DFT results

r2SCAN+rVV10 gives Cs3NpO2Cl4 (C2/c) an energy separation to the next valence band of the same spin of 0.00 eV and an energy separation between the spin-up and spin-down valence-band maxima of 1.62 eV. PBE0 gives a pair made of substitutional calcium on the hafnium site and substitutional titanium on the hafnium site in baddeleyite-type HfO2 (remark: the host may rearrange around Ca_Hf–Ti_Hf(0)) a (2-/0) CTL above the VBM of 1.65 eV. r²SCAN predicts that Sr2NiCuSb2 (P-6m2) has a plasma frequency along the a axis of 3.8 eV and an ω_p (E ∥ c) of 0.55 eV. r²SCAN predicts that Pd5Sn (C2/m) has a shear modulus G of 45.6 GPa, an elastic modulus of 126 GPa, a Poisson's ratio σ of 0.38, a density of 11.5 g/cc, an incompressibility K of 174 GPa and a Ranganathan–Ostoja-Starzewski anisotropy index of 1.5. r²SCAN gives Sr3(BO3)As (P63/mmc) (300 K) a lattice thermal conductivity κ_L of 2.8 W/(m·K), an isotopically pure lattice thermal conductivity of 2.9 W/(m·K), a lattice thermal conductivity at a grain size of 100 nm of 2.2 W/(m·K), a lattice heat diffusivity of 1.7 mm²/s, a C_V of 1.66 MJ/(m³ K) and a C_v-weighted anharmonic phonon linewidth as % of frequency of 2.0.